Q: What does r2SCAN+rVV10 give for Cu₂KSe₄Ta [Ama2]?
A: The shear modulus G is 12.2 GPa, the Young's modulus of elasticity is 31.9 GPa, the Poisson coefficient is 0.30, the mass density is 5.44 g cm⁻³, the bulk modulus (K) is 26.3 GPa and the elastic anisotropy (universal index) is 1.1.

Q: What does r2SCAN+U and HSE06 give for Ba₃F₂Mn₂O₁₄V₄ [C2/m]?
A: The highest polar LO phonon frequency is 962 1/cm.

Q: What does r2SCAN+rVV10 give for Pb6S5 [C2/m]?
A: The reflectivity (450 nm) is 46 %, the reflectivity (550 nm) is 42 %, the reflectivity (633 nm) is 35 % and the reflectivity (650 nm) is 35 %.

Q: What does r2SCAN + SOC give for LaSe2I2 [P-1]?
A: The VB spin splitting is 0.00 meV, the valence-band spin-splitting coefficient α is 0.00 eV Å, the CB spin splitting is 0.00 meV and the spin-splitting parameter α of the conduction band is 0.00 eV Å.

Task: estimate the r2SCAN+rVV10 shifted to the HSE06 gap result for C₈N₄S₃ [P2₁/c].
Answer: long-wavelength refractive index 2.04, electronic part of the relative permittivity (ε_el) 4.17, n(589 nm) 2.21, static electronic birefringence 0.549, birefringence at 589 nm 0.686 and lowest photon energy with direct absorption coefficient α_dir ≥ 1 μm⁻¹ 2.37 eV

Task: estimate the r2SCAN+rVV10 result for Vac_Se⁰ in 3R-gallium selenide (under Se-rich growth conditions, 3a site at x = 0, y = 0, z = 0.48).
Answer: formation energy before relaxation 3.52 eV and net moment change 0.0 μ_B

Task: estimate the HSE06 hybrid DFT result for LiAlO₂ (lithium aluminum oxide) [I4̄2d].
Answer: computed smallest direct band-gap energy E_g,dir 7.15 eV

Task: estimate the HSE06 hybrid DFT result for Al on Si's site next to a vacancy of C in 3C-SiC [F-43m].
Answer: charge-state transition level (+/0) referenced to the VBM 2.09 eV and donor ionization energy (+/0) 0.13 eV

Q: What does r2SCAN+U give for CrO₆SnV [P4₂nm] (600 K)?
A: The frequency below which phonons contribute 50% of κ_L is 78 1/cm and the frequency below which phonons contribute 90% of κ_L is 273 1/cm.

Q: What does r2SCAN meta-GGA give for a (112̄1) slab of In₃La₃Pt₂Ru [P6̄]?
A: The ΔE_ads of undissociated CH₄ at the r²SCAN level is -0.25 eV.

Q: What does r2SCAN+U give for CoIrO₆Sr₂ [P1̄]?
A: The elastic constant C45 is -12.4 GPa, the elastic constant C46 is 1.9 GPa and the elastic constant C56 is 4.6 GPa.

Task: estimate the r2SCAN meta-GGA result for CdF₆Tc [R3̄].
Answer: V_zz at the Cd nucleus -1.65 ×10²¹ V/m², Cd quadrupolar asymmetry parameter η_Q 0.00, V_zz at the Tc nucleus -0.95 ×10²¹ V/m², Tc quadrupolar asymmetry parameter η_Q 0.00, magnitude of the Tc quadrupole coupling constant 2.97 MHz and highest ν_NQR(Tc) 0.495 MHz

Q: What does r2SCAN meta-GGA give for P₅Sc [P2₁/m]?
A: The r.m.s. amplitude of vibration of scandium parallel to the a axis at 298 K is 0.088 Å, the b-axis RMS displacement of Sc at 298 K is 0.078 Å, the √⟨u_c²⟩ of Sc at 298 K is 0.077 Å, the r.m.s. amplitude of vibration of phosphorus parallel to the a axis at 298 K is 0.080 Å, the b-axis RMS displacement of P at 298 K is 0.079 Å and the √⟨u_c²⟩ of P at 298 K is 0.079 Å.

When undoped ZnTiO3 (R-3) is measured, the band gap is 3.06 eV.
Task: estimate the HSE06 hybrid DFT result for Fe_Ti in LiNbO3-type zinc metatitanate [R3c] (site fraction 1/8) (remark: doubtful).
Answer: computed widest DOS gap near the Fermi level E_F 2.287 eV

Q: What does HSE06 hybrid DFT give for ordered Ni₂Ge₀.₅Si₀.₅ [Pmn2₁] (remark: doubtful: it includes the strain energy of another functional's geometry)?
A: The formation energy per atom is -0.5 eV atom⁻¹.

Q: What does HSE06 + SOC give for Ag₂In₂Se₆Si [Cc]?
A: The undoped thermopower S at 900 K with relaxation time inversely proportional to the DOS is -780 μV/K.

Q: What does Meep, on r2SCAN give for FeB-type titanium monoboride?
A: The polarization extinction ratio (PER) of the wire grid at 365 nm is 32.4 dB and the wire-grid polarizer transmittance at 365 nm is 65 %.

Task: estimate the r2SCAN meta-GGA result for AlTaZn [P4/nmm].
Answer: mass density 9.228 g cm⁻³, mean NN distance 2.726 Å, cell length a 3.423 Å, c-axis lattice parameter 8.393 Å and mean distance between the zinc site and the 10 closest atoms 2.773 Å

Task: estimate the DFT-LDA result for a 2D form of BSe (boron monoselenide) (2L, θ = 180°, Se atop Se).
Answer: binding energy per unit area between the two layers 0.059 J m-2

Q: What does PBEsol + SOC give for IrB [Cmcm]?
A: The Tc with μ* = 0.10 is 0.00 K and the Tc with μ* = 0.16 is 0.00 K.

Task: estimate the r2SCAN + SOC result for positive charge carriers (holes) in ordered W₀.₂₅Mo₀.₇₅Se₂ [P6̄m2] (remark: The undoped crystal's own electrons and holes change the coefficient by 10 μV/K or more up to 10¹⁸ per cm³ at 900 K, and the second set's often at heavier doping and lower temperature too. Those values hang on the gap, and on giving electrons and holes the same relaxation time. r2SCAN usually makes a gap too narrow).
Answer: S at carrier concentration 1e+18 cm⁻³ and T = 300 K 507 μV/K, S at carrier concentration 1e+19 cm⁻³ and T = 300 K 311 μV/K, S at carrier concentration 1e+20 cm⁻³ and T = 300 K 127 μV/K and S at carrier concentration 1e+21 cm⁻³ and T = 300 K 40 μV/K

Task: estimate the r2SCAN + SOC result for AgAuS2 [P21/c].
Answer: VB spin splitting 0.00 meV, valence-band spin-splitting coefficient α 0.00 eV Å, CB spin splitting 0.00 meV and spin-splitting parameter α of the conduction band 0.00 eV Å

Q: What does r2SCAN+rVV10 give for tetragonal AuBr₃Cs perovskite [I4/mmm] (300 K)?
A: The frequency below which phonons contribute 50% of κ_L is 25 1/cm and the frequency below which phonons contribute 90% of κ_L is 147 1/cm.

Q: What does r2SCAN+rVV10 shifted to the HSE06 gap give for Br₂SSr₂ [P3̄m1]?
A: The index of refraction at 589 nm for light polarized perpendicular to the c-axis is 1.91 and the refractive index n_c at 589 nm is 1.89.

Task: estimate the HISS result for Al₆Co₃PtRu₂ [P4/mmm].
Answer: computed band-gap energy 0.0 eV

Q: What does r2SCAN meta-GGA give for AgCdZn₂ [Pmn2₁]?
A: The volume is 17 Å^3/atom.

Q: What does r2SCAN meta-GGA give for Ag₄Ge₄Y₃ [Immm]?
A: The ρλ product along the least favorable axis is 58.9 ×10⁻¹⁶ Ω m².

Q: What does r2SCAN+rVV10 give for Cl₆HgRbRh [P312]?
A: The distance to the convex hull is 45 meV per atom, the E_coh per atom is 2.89 eV atom⁻¹, the mass density is 3.79 g cm⁻³ and the spin-orbit-corrected formation energy per atom is -1.192 eV atom⁻¹.

Task: estimate the r2SCAN meta-GGA result for Al₅As₃Se₃ [Pmm2] (300 K).
Answer: cubic anharmonic force as a percentage of the harmonic force at classical thermal displacements 16, 4ph percentage of the scattering rate of heat-carrying modes 13 and percentage contribution of tunneling to thermal conductivity 1

Q: What does r2SCAN meta-GGA give for FeCoSi2 [P21]?
A: The Drude plasma frequency is 1.00 eV, the r.m.s. Fermi speed is 1.68 ×10⁵ m/s, the ρ·λ is 102 ×10⁻¹⁶ Ω m², the minimum unscreened plasma frequency is 0.85 eV, the largest intraband plasma frequency is 1.10 eV and the best-axis ρλ is 70.1 ×10⁻¹⁶ Ω m².

Q: What does DFT (PBEsol) give for AgAlAu₂ [P4/mmm]?
A: The frequency of the lowest Γ-point optical mode (negative values denote imaginary frequencies) is 63.20 1/cm.

Task: estimate the r2SCAN shifted to the HSE06 gap result for PbHfV2O8 [P-3m1].
Answer: index of refraction at 589 nm for light polarized perpendicular to the c-axis 2.06 and refractive index n_c at 589 nm 2.15